Computed values

compound & space group & theory & remark & result \\
\hline
TlLaF6 & P1, no. 1 & r2SCAN & - & total spin moment 0.00 μB per formula unit \\
Na2OsO4 & P-62m, no. 189 & r2SCAN & - & total magnetic moment 0.00 μB per formula unit \\
Zr5Sb3 & P6_3/mcm, no. 193 & r2SCAN & the magnetic order is undecided & magnetic moment 1.32 μB/formula unit \\
ZnCoGe2O6 & C2/c, no. 15 & r2SCAN+U & - & total spin moment 0.00 μB per formula unit \\
Y2Ni5Cu5 & Pmmm, no. 47 & r2SCAN & - & net moment 0.00 μB/formula unit \\
MgAs2 & I4_122, no. 98 & r2SCAN+rVV10 & - & net magnetic moment 0.00 μB per formula unit \\
Li8FeZnGe3 & R3c, no. 161 & PBE & another spin order may be lower & magnetic moment 2.89 μB/formula unit \\
MoSeI & F-43m, no. 216 & r2SCAN+rVV10 & - & total magnetic moment 0.00 μB per formula unit \\
VPd6In & P4/mmm, no. 123 & HSE06 & other calculations of this phase find no net moment & total spin moment 1.04 μB per formula unit \\
TiNb2Ni4Pt3 & Cm, no. 8 & r2SCAN & - & total magnetization 0.00 μB per formula unit \\
RbK2GdV2O8 & P-3m1, no. 164 & r2SCAN & - & total magnetic moment 7.0 μB/formula unit \\
KAgO2 & Cmcm, no. 63 & r2SCAN & - & magnetic moment 0.00 μB/formula unit \\
LiCuSi & Fmmm, no. 69 & r2SCAN & - & net magnetic moment 0.00 μB/formula unit \\
MnPd & P4/mmm, no. 123 & r2SCAN & not the ground state; doubtful: it relaxed to a cell whose proportions differ from the given one's by over 8% & magnetic moment 4.58 μB per formula unit \\
Hg2TeO5 & C2/c, no. 15 & r2SCAN & - & net magnetic moment 0.00 μB/formula unit \\
PbAu3O6 & C2/m, no. 12 & r2SCAN & the magnetic order is undecided & net moment 0.00 μB/formula unit \\